With r2SCAN, we obtain for Sr4Ru4O11 (P1) (at 300 K) a lattice thermal conductivity within one 100 nm grain (a) of 1.6 W/(m K), a lattice thermal conductivity within one 100 nm grain (b) of 1.7 W/(m K) and a lattice thermal conductivity within one 100 nm grain (c) of 1.6 W/(m K).
With r2SCAN, we obtain for Sr2NbWN5 (Cmc21, no. 36) (for T = 600 K) a lattice thermal conductivity within one 100 nm grain (a) of 3.8 W/(m K), a lattice thermal conductivity within one 100 nm grain (b) of 1.1 W/(m K) and a lattice thermal conductivity within one 100 nm grain (c) of 1.2 W/(m K).